{"formula": "Zr6MoZn5", "sg": "Cmmm", "xc": "DFT (r2SCAN)", "stiffness matrix element C44 [GPa]": 64.3, "stiffness matrix element C55 [GPa]": 62.2, "stiffness matrix element C66 [GPa]": 25.8}
{"formula": "In2Pd4MgY", "sg": "R-3m, no. 166", "xc": "DFT (r2SCAN)", "stiffness matrix element C11 [GPa]": 181, "stiffness matrix element C12 [GPa]": 88.8, "stiffness matrix element C13 [GPa]": 85.2, "stiffness matrix element C33 [GPa]": 156, "stiffness matrix element C44 [GPa]": 29.6, "stiffness matrix element C14 [GPa]": -14.6}
{"formula": "YInS2", "sg": "R3m", "xc": "r2SCAN+rVV10", "stiffness matrix element C11 [GPa]": 80.0, "stiffness matrix element C12 [GPa]": 27.0, "stiffness matrix element C13 [GPa]": 24.7, "stiffness matrix element C33 [GPa]": 83.1, "stiffness matrix element C44 [GPa]": 14.9, "stiffness matrix element C14 [GPa]": -2.0}
{"formula": "CaPd2Si2", "sg": "P4/nmm", "xc": "DFT (r2SCAN)", "stiffness matrix element C11 [GPa]": 169, "stiffness matrix element C12 [GPa]": 62.2, "stiffness matrix element C13 [GPa]": 102, "stiffness matrix element C33 [GPa]": 164, "stiffness matrix element C44 [GPa]": 47.3, "stiffness matrix element C66 [GPa]": 28.9}
{"formula": "potassium ditungstate", "sg": "P21/c, no. 14", "xc": "DFT (r2SCAN)", "stiffness matrix element C11 [GPa]": 156, "stiffness matrix element C12 [GPa]": 26.7, "stiffness matrix element C13 [GPa]": 61.2, "stiffness matrix element C22 [GPa]": 61.5, "stiffness matrix element C23 [GPa]": 31.0, "stiffness matrix element C33 [GPa]": 157}
{"formula": "GaNiBi2O6", "sg": "R3, no. 146", "xc": "r2SCAN+U", "stiffness matrix element C15 [GPa]": -4.7}
{"formula": "LaMg3Al8", "sg": "P3m1", "xc": "DFT (r2SCAN)", "stiffness matrix element C11 [GPa]": 107, "stiffness matrix element C12 [GPa]": 49.5, "stiffness matrix element C13 [GPa]": 46.3, "stiffness matrix element C33 [GPa]": 116, "stiffness matrix element C44 [GPa]": 36.8, "stiffness matrix element C14 [GPa]": 3.2}
{"formula": "C16H16Cl4N2O6U", "sg": "P-1, no. 2", "xc": "r2SCAN+rVV10", "stiffness matrix element C11 [GPa]": 42.7, "stiffness matrix element C12 [GPa]": 8.1, "stiffness matrix element C13 [GPa]": 28.8, "stiffness matrix element C22 [GPa]": 18.4, "stiffness matrix element C23 [GPa]": 10.7, "stiffness matrix element C33 [GPa]": 36.4}
{"formula": "AlPd5Zr", "sg": "P4/mmm, no. 123", "xc": "DFT (r2SCAN)", "stiffness matrix element C11 [GPa]": 236, "stiffness matrix element C12 [GPa]": 131, "stiffness matrix element C13 [GPa]": 130, "stiffness matrix element C33 [GPa]": 235, "stiffness matrix element C44 [GPa]": 77.3, "stiffness matrix element C66 [GPa]": 89.3}
{"formula": "Au5Cu2La4", "sg": "P2/m, no. 10", "xc": "DFT (r2SCAN)", "stiffness matrix element C11 [GPa]": 91.3, "stiffness matrix element C12 [GPa]": 60.7, "stiffness matrix element C13 [GPa]": 72.3, "stiffness matrix element C22 [GPa]": 96.4, "stiffness matrix element C23 [GPa]": 65.6, "stiffness matrix element C33 [GPa]": 88.8}
{"formula": "Zr3Sc2Ge4", "sg": "P21/c, no. 14", "xc": "DFT (r2SCAN)", "stiffness matrix element C11 [GPa]": 206, "stiffness matrix element C12 [GPa]": 66.9, "stiffness matrix element C13 [GPa]": 62.9, "stiffness matrix element C22 [GPa]": 207, "stiffness matrix element C23 [GPa]": 68.0, "stiffness matrix element C33 [GPa]": 204}
{"formula": "Sc4TeS2", "sg": "Cmcm", "xc": "DFT (r2SCAN)", "stiffness matrix element C44 [GPa]": 16.0, "stiffness matrix element C55 [GPa]": 44.6, "stiffness matrix element C66 [GPa]": 72.3}
{"formula": "C7H14CuN4S2", "sg": "P21, no. 4", "xc": "r2SCAN+rVV10", "stiffness matrix element C44 [GPa]": 6.4, "stiffness matrix element C55 [GPa]": 7.9, "stiffness matrix element C66 [GPa]": 7.2, "stiffness matrix element C15 [GPa]": -2.5, "stiffness matrix element C25 [GPa]": 0.1, "stiffness matrix element C35 [GPa]": 4.7}
{"formula": "LaCaC4", "sg": "C2/m, no. 12", "xc": "DFT (r2SCAN)", "stiffness matrix element C44 [GPa]": 40.6, "stiffness matrix element C55 [GPa]": 76.6, "stiffness matrix element C66 [GPa]": 24.2, "stiffness matrix element C15 [GPa]": -71.0, "stiffness matrix element C25 [GPa]": 11.3, "stiffness matrix element C35 [GPa]": -3.8}
{"formula": "InMg2CuSe4", "sg": "Cm, no. 8", "xc": "r2SCAN+rVV10", "stiffness matrix element C46 [GPa]": -1.3}
{"formula": "Pd8Mn2As", "sg": "P4/mmm, no. 123", "xc": "DFT (r2SCAN)", "stiffness matrix element C11 [GPa]": 218, "stiffness matrix element C12 [GPa]": 128, "stiffness matrix element C13 [GPa]": 133, "stiffness matrix element C33 [GPa]": 210, "stiffness matrix element C44 [GPa]": 73.6, "stiffness matrix element C66 [GPa]": 78.1}
{"formula": "Cs4CuAgAs2", "sg": "C2/m", "xc": "r2SCAN+rVV10", "stiffness matrix element C44 [GPa]": 5.4, "stiffness matrix element C55 [GPa]": 18.2, "stiffness matrix element C66 [GPa]": 1.3, "stiffness matrix element C15 [GPa]": 0.8, "stiffness matrix element C25 [GPa]": 0.0, "stiffness matrix element C35 [GPa]": -1.8}
{"formula": "IrScBi2O8", "sg": "Cmmm, no. 65", "xc": "DFT (r2SCAN)", "stiffness matrix element C44 [GPa]": 58.2, "stiffness matrix element C55 [GPa]": 86.6, "stiffness matrix element C66 [GPa]": 23.7}
{"formula": "ScY5Sb6", "sg": "C2/m, no. 12", "xc": "r2SCAN+rVV10", "stiffness matrix element C11 [GPa]": 117, "stiffness matrix element C12 [GPa]": 33.7, "stiffness matrix element C13 [GPa]": 47.4, "stiffness matrix element C22 [GPa]": 118, "stiffness matrix element C23 [GPa]": 47.6, "stiffness matrix element C33 [GPa]": 104}
{"formula": "Ge2Sb2S5", "sg": "P-3m1, no. 164", "xc": "r2SCAN+rVV10", "stiffness matrix element C11 [GPa]": 80.6, "stiffness matrix element C12 [GPa]": 27.5, "stiffness matrix element C13 [GPa]": 16.4, "stiffness matrix element C33 [GPa]": 26.8, "stiffness matrix element C44 [GPa]": 20.2, "stiffness matrix element C14 [GPa]": -10.8}
{"formula": "Fe2SeS3", "sg": "Pm, no. 6", "xc": "DFT (r2SCAN)", "stiffness matrix element C46 [GPa]": -1.3}
{"formula": "Au2Ag", "sg": "I4/mmm, no. 139", "xc": "DFT (r2SCAN)", "stiffness matrix element C11 [GPa]": 181, "stiffness matrix element C12 [GPa]": 106, "stiffness matrix element C13 [GPa]": 126, "stiffness matrix element C33 [GPa]": 157, "stiffness matrix element C44 [GPa]": 34.4, "stiffness matrix element C66 [GPa]": 14.7}
{"formula": "V4Ag3O12", "sg": "P1, no. 1", "xc": "DFT (r2SCAN)", "stiffness matrix element C24 [GPa]": -5.2, "stiffness matrix element C25 [GPa]": 0.1, "stiffness matrix element C26 [GPa]": -10.3, "stiffness matrix element C34 [GPa]": -12.7, "stiffness matrix element C35 [GPa]": 16.9, "stiffness matrix element C36 [GPa]": -1.1}
{"formula": "Zn3Y2Sr", "sg": "P4/mmm, no. 123", "xc": "DFT (r2SCAN)", "stiffness matrix element C11 [GPa]": 78.7, "stiffness matrix element C12 [GPa]": 33.5, "stiffness matrix element C13 [GPa]": 35.0, "stiffness matrix element C33 [GPa]": 82.3, "stiffness matrix element C44 [GPa]": 34.8, "stiffness matrix element C66 [GPa]": 41.2}